Computed values

Q: What does HSE06+BSE give for Rb3GaF6 (P-1)?
A: The lowest direct exciton binding energy is 1.952 eV, the excitation energy of the lowest-lying bright excitonic state is 6.782 eV and the index of refraction n at a wavelength of 589 nm accounting for electron-hole attraction is 1.502.

Q: What does HSE06+BSE give for RbCdYBr6 (P312)?
A: The lowest direct exciton binding energy is 0.960 eV, the excitation energy of the lowest-lying bright excitonic state is 3.595 eV and the index of refraction n at a wavelength of 589 nm accounting for electron-hole attraction is 1.952.

Task: estimate the G0W0+BSE result for CClN (Pmmn) (fixed CBrN cell).
Answer: lowest direct exciton binding energy 4.000 eV, excitation energy of the lowest-lying bright excitonic state 6.649 eV and index of refraction n at a wavelength of 589 nm accounting for electron-hole attraction 1.523

Task: estimate the HSE06+BSE result for Ba2ZnF6 (I4/mmm).
Answer: lowest direct exciton binding energy 1.649 eV, excitation energy of the lowest-lying bright excitonic state 7.141 eV, strong-absorption onset (α = 10 μm⁻¹) 6.931 eV, 589 nm reflectivity 5.616 % and refractive index at 589 nm 1.621

Task: estimate the HSE06+BSE result for C3H12GaN (R3m).
Answer: lowest direct exciton binding energy 2.109 eV, excitation energy of the lowest-lying bright excitonic state 4.866 eV and index of refraction n at a wavelength of 589 nm accounting for electron-hole attraction 1.732

Experimentally, Ca3V2O8 (R3c) has a refractive index of 1.89 (single crystal).
Task: estimate the HSE06+BSE result for Ca3V2O8 (R-3m).
Answer: lowest direct exciton binding energy 1.756 eV, excitation energy of the lowest-lying bright excitonic state 3.953 eV, strong-absorption onset (α = 10 μm⁻¹) 3.853 eV, 589 nm reflectivity 12.04 % and refractive index at 589 nm 2.062

Task: estimate the HSE06+BSE result for C10H10Cl2CdN6O2 (P-1).
Answer: lowest direct exciton binding energy 2.203 eV

Task: estimate the HSE06+BSE result for Si2CN4 (Aea2) (-3% equibiaxial strain in (010)).
Answer: lowest direct exciton binding energy 1.241 eV and index of refraction n at a wavelength of 589 nm accounting for electron-hole attraction 1.883

Task: estimate the HSE06+BSE result for the Ag5F4Br (100) surface (I4/m) (film thickness 3.9 Å).
Answer: lowest direct exciton binding energy 1.424 eV and excitation energy of the lowest-lying bright excitonic state 1.375 eV

Task: estimate the HSE06+BSE result for AlPS4 (I-4).
Answer: lowest direct exciton binding energy 0.578 eV and index of refraction n at a wavelength of 589 nm accounting for electron-hole attraction 2.401

Task: estimate the HSE06+BSE result for BaMgSeSO8 (R3) (at 5 GPa).
Answer: lowest direct exciton binding energy 1.984 eV, excitation energy of the lowest-lying bright excitonic state 5.801 eV and index of refraction n at a wavelength of 589 nm accounting for electron-hole attraction 1.770

Task: estimate the HSE06+BSE result for Ge4OF6 (R3).
Answer: lowest direct exciton binding energy 1.263 eV, excitation energy of the lowest-lying bright excitonic state 3.968 eV and index of refraction n at a wavelength of 589 nm accounting for electron-hole attraction 1.945